Crystal, Space group, Case, Method, Remark, Result
Al6Au3Sr2, P-62m, "(10-10) surface, 13.7 Å thick", SG4, doubtful: it includes the strain energy of another functional's geometry, surface energy per unit area 1.0 J/m^2
PbZrCl6, C2/m, -, r²SCAN+rVV10, -, [101] hole mass 0.41 m0; [10−1] hole mass 0.66 m0; mh* along b 22 m0
Cs4U2V2O13, Pmmn, -, r²SCAN shifted to the HSE06 gap, -, refractive index along the a axis at 589 nm 1.93; refractive index along the b axis at 589 nm 1.86; refractive index n in the crystallographic c direction at λ = 589 nm 1.91
Ga2Cd5Se8, I-4m2, -, r²SCAN+rVV10, -, net magnetic moment μ 0.0 Bohr magnetons per atom
ZrTa7, P4/mmm, -, r2SCAN meta-GGA, -, mean atomic volume 19 Å³/atom
chalcopyrite In0.5Al0.5As, I-42d, 300 K, r²SCAN+rVV10, -, lattice thermal conductivity along the a axis 20 W/m·K; phonon thermal conductivity along b 20 W/m·K; lattice thermal conductivity κl in the c direction 18 W/m·K
NbHf4Sc3N8, R-3m, -, r2SCAN meta-GGA, -, bare intraband plasma frequency ħω_p 5.40 eV; minimum Drude plasma frequency over polarization directions 5.30 eV; lowest plasmon energy ħω_pl 2.81 eV; above-plasmon transparency window width 0.00 eV; localized surface plasmon resonance quality factor −ε1/ε2 at 633 nm 3.4; solar-weighted absorptance of an optically thick sample 27 %
Ga4Zn2Ag5, C2/m, -, r2SCAN meta-GGA, -, lattice parameter a 18.49 Å; b-axis lattice constant 3.086 Å; c-axis lattice parameter 6.513 Å; D_calc 8.508 g cm⁻³; average distance from each atom to its closest neighbor 2.684 Å; conventional unit cell angle β 94.39 degrees
LaScMg6, P4/mmm, -, r2SCAN meta-GGA, -, real part of the dielectric function at 633 nm -6.1; Im(ε) at 633 nm 16
Y6GeBi2Te3, C2/m, -, r²SCAN+rVV10, -, density of states at the Fermi energy including spin-orbit interaction 0.34 per eV per atom
Cu3Rh2Y, P6/mmm, -, r2SCAN meta-GGA, -, mean atomic volume 15 Å³/atom
HfPd3 on Ga2AsP(110), -, -, r2SCAN meta-GGA, -, γ_int 1.07 J/m^2
SnIn3S6, P21/m, -, r²SCAN+rVV10, -, S 3p PDOS per atom integrated over occupied states 4.6; occupied S 3p band center relative to the Fermi level -2.80 eV
C16H14Ag2CuN6, C2/c, -, HSE06 hybrid DFT, -, size of the largest magnetic moment inside any copper atomic sphere 0.74 μ_B
Cu6Ca2Ge5, I4/mmm, -, r2SCAN meta-GGA, -, shear elastic modulus 37.3 GPa; Young's modulus of elasticity 98.7 GPa; lateral contraction ratio ν 0.32; D_calc 6.33 g cm⁻³; inverse volume compressibility 93.1 GPa; universal anisotropy factor AU 0.44
Cr3WV4, Pmmm, -, r2SCAN meta-GGA, -, site-projected magnetic moment of W 0.12 μ_B
AlRb2H5, P4/mmm, -, DFT (PBEsol), -, lowest zone-centre optic mode frequency (negative when imaginary) 71.60 1/cm; average electronic part of the relative permittivity 3.139; direction-averaged n(0) 1.772; signed birefringence (nε − nω) 0.131
Ni2Co5Mn, I4/mmm, at the lattice parameters of MnCo5Pt2, r2SCAN meta-GGA, -, net magnetic moment μ 1.8 Bohr magnetons per atom
C13H12N4O, P21, -, r²SCAN+rVV10, -, nearest-neighbour C–H distance 1.08 Å; nearest-neighbour C–N distance 1.29 Å; nearest-neighbour C–O distance 1.36 Å; first-neighbor distance r(C–C) 1.39 Å
Bi2Pd2HfMg, I-42d, -, r2SCAN meta-GGA, "metallic, and in good metals electrons carry most of the heat", Pugh ratio (K/G) 2.59; speed of longitudinal sound waves 3.76 km s⁻¹; shear wave velocity 1.90 km s⁻¹; mean acoustic wave velocity 2.13 km s⁻¹; θD 224 K; glass limit of κ_lat 0.53 W/m·K
Ag2CdSnSeS3, Cm, "Sb on Sn's site, in the growth that favours it most", r²SCAN+rVV10 with HSE06 band edges, -, formation energy at the VBM for charge state +1 0.09 eV; formation energy at the VBM for charge state 0 0.90 eV; formation energy at the VBM for charge state -1 2.10 eV
Ga3MnCa, I-4m2, -, r2SCAN meta-GGA, -, first-neighbor distance r(Ga–Ga) 2.49 Å; nearest-neighbour Mn–Ga distance 2.58 Å; nearest-neighbour Ca–Ga distance 3.20 Å
potassium yttrium borohydride, Cmcm, -, HSE06 hybrid DFT, -, calculated VBM–CBM gap 7.3 eV
Cu2SrF6, C2/m, -, DFT (PBEsol), -, electronic DOS in a window of about ±0.2 eV centered on the Fermi energy 0.330 states/eV per atom